DFT results

1. ZnCu2Pt3H2 [No. 123], spin-orbit: if heavy: Eliashberg theory (on r²SCAN's linear response, with PBEsol's spin-orbit correction) coherence length without defects in r2SCAN, with any correction for spin-orbit coupling 342 nm, spread of the superconducting gap over the Fermi surface in r2SCAN, with any correction for spin-orbit coupling 209 %, product of λ and the phonons' mean square energy in r2SCAN, with any correction for spin-orbit coupling 1536 meV²